* rubidium gallium fluoride (Rb3GaF6) (space group Fm-3m): r2SCAN+rVV10 bulk modulus K 43 GPa
* RbAgUS3 (space group Cmcm): r2SCAN+rVV10 shifted to the HSE06 gap static refractive index n(0) 2.27, high-frequency dielectric constant ε∞ 5.16, n at 589 nm 2.41, Δn (long-wavelength limit) 0.270, double refraction for 589 nm light 0.394, direct absorption onset at α = 1 μm⁻¹ 2.54 eV
* manganese palladium oxide (MnPd3O8) (space group R-3m): r2SCAN and HSE06 static dielectric constant 11.9
* Nb3B2S (space group P6_3/mmc): DFT (r2SCAN) ΔEf -0.88 eV atom⁻¹
* Ti-Pt-Ni-Al compound Ti4PtNiAl6 (space group Imm2), under biaxial strain of +1% in the (001) plane: DFT (PBEsol) electronic density of states near the Fermi level (within about 0.4 eV) 0.720 states/eV per atom, strain energy 2.141 meV per atom, mean in-plane stress (negative in compression) 2.142 GPa
* ordered LaAl0.5In0.5O3 (space group R-3), lattice fixed to that of La2ScAlO6: GW (G0W0 from PBE) strong-absorption edge at α = 10 × 10⁴ cm⁻¹ 6.869 eV, reflectivity at 589 nm 11.05 %, n at 589 nm 1.996, extinction coefficient at 589 nm 0.000, n at 193 nm 2.514, extinction coefficient at 193 nm 0.000
* disodium phosphite (Na2HPO3) (space group P2_1/c), holes: r2SCAN+SOC (remark: The holes are so heavy that they may hop rather than move in bands, which the calculation assumes) thermopower at 300 K for a doping level of 1e+18 cm⁻³ 755 μV/K, thermopower at 300 K for a doping level of 1e+19 cm⁻³ 557 μV/K, thermopower at 300 K for a doping level of 1e+20 cm⁻³ 360 μV/K, thermopower at 300 K for a doping level of 1e+21 cm⁻³ 176 μV/K
* CrRhSbO6 (space group P42nm): r2SCAN+U CBM effective mass 5.70 m_0
* Ni2ScTe3 (space group P21/m): r2SCAN+rVV10 number of 5p electrons per tellurium atom in filled states 4.4, tellurium 5p band centre (filled states only, Fermi level at zero) -3.09 eV
* V-Ag-Ga compound VAgGa (space group P4/nmm): PET-MAD-S 1.6 (machine-learned potential) (remark: without LO-TO splitting) top zone-centre optical mode 310 1/cm
* SrCuSbS3 (space group Pbam): DFT (r2SCAN) energy above the convex hull 3 meV per atom, E_coh per atom 3.90 eV atom⁻¹, ρ 4.34 g/cm3, formation enthalpy with spin-orbit coupling -1.046 eV atom⁻¹
* CaHf(AsO4)2 (space group C2/m): DFT (r2SCAN) Hf quadrupolar coupling magnitude 1555 MHz, position of the highest-frequency peak in the hafnium NQR spectrum 329 MHz, EFG Vzz (As) -8.46 ×10²¹ V/m², η of the EFG at As 0.03, As quadrupolar coupling magnitude 63.6 MHz, position of the highest-frequency peak in the arsenic NQR spectrum 31.8 MHz
* potassium gold bromide (K5AuBr4) (space group C2/m): r2SCAN+rVV10 conduction-band density-of-states effective mass 4.0 m_0, NC (300 K) 2e+20 cm^-3, energy separation between the two lowest conduction bands 0.64 eV, hole effective mass 3.3 m_0, effective hole mass for density of states calculations 8.2 m_0, effective density of states in the valence band at 300 K 5.9e+20 cm^-3
* La3Cu3Bi4 (space group I-43d), temperature: 900, bands: hse06, carriers: holes, doping: 19: AMSET without the carriers' screening of phonons (r2SCAN's bands fitted to HSE06's, with spin-orbit coupling) Seebeck coefficient calculated with AMSET at 900 K and a hole concentration of 10¹⁹ cm⁻³ 7 μV/K, AMSET-calculated p-type power factor maximized over carrier concentration at 900 K 91.9 μW/(cm K²), doping-optimised p-type AMSET power factor along the most favourable axis at 900 K 91.9 μW/(cm K²), ratio of the maximum p-type power factor along the best axis to the worst-axis power factor at the same carrier concentration (AMSET, 900 K) 1.0, maximum p-type thermoelectric figure of merit at 900 K (assumed κL) 1.66
* SiC2N4 (100) (Pn-3m)/calcium oxide (100) (Fm-3m) junction: r2SCAN+rVV10 with HSE06 band edges VBM of SiC2N4 relative to CaO 0.483 eV, CBM of SiC2N4 relative to CaO 0.734 eV
* NiRu4P3 (space group P63mc): DFT (r2SCAN) shear modulus 93.9 GPa, E-modulus 249 GPa, ν 0.33, ρ 8.66 g/cm3, B 241 GPa, universal anisotropy factor AU 0.45
* Nb2NiAl3 (space group R-3m): DFT (PBEsol) second-order elastic constant C33 317.9 GPa, second-order elastic constant C44 110.9 GPa, νH 0.225, longitudinal wave velocity of the polycrystalline aggregate 7.201 km/s, polycrystalline transverse sound velocity 4.287 km/s, elastic Debye temperature θD 577.8 K
* lead manganese bromide (PbMn3Br8) (space group R-3m): r2SCAN+U+rVV10 VB1–VB2 splitting in the spin channel of the VBM 0.05 eV
* cesium iron selenide (Cs2FeSe2) (space group Ibam): r2SCAN+rVV10 hole mass along the a-axis 16 m_0, mh* along c 45 m_0
* Ca[B(OH)4]2·2H2O (space group P2/c): r2SCAN+rVV10 B quadrupolar coupling magnitude 0.190 MHz, position of the highest-frequency peak in the boron NQR spectrum 0.104 MHz
* barium silver cadmium chloride (BaAgCdCl6) (space group C2): r2SCAN+rVV10 net magnetization 0.00 μB per atom
* Cu2ZnGeS2Te2 (space group C2), under biaxial strain of +2.4% in the (001) plane: HSEsol+SOC computed minimum vertical band gap 0.875 eV
* C6H4Cu2N4S2 (space group P2_1/c), electrons: HSE06+SOC thermopower at 600 K for a doping level of 1e+18 cm⁻³ -757 μV/K, thermopower at 600 K for a doping level of 1e+19 cm⁻³ -558 μV/K, thermopower at 600 K for a doping level of 1e+20 cm⁻³ -359 μV/K, thermopower at 600 K for a doping level of 1e+21 cm⁻³ -154 μV/K
* Mn-Co compound Mn5Co3 (space group Cmmm): r2SCAN+rVV10 largest atom-resolved magnetic moment 3.33 μB, magnetisation μ0M 1.69 T, magnitude of the spin polarisation P at the Fermi energy 87 %